Computed values

[r2SCAN] Am1 La3 Li2 O12 Sb2 (P1, no. 1): nearest neighbours (Sb–O) = 1.98 Å, nearest neighbours (Li–O) = 2.08 Å, nearest neighbours (Am–O) = 2.34 Å, nearest neighbours (La–O) = 2.41 Å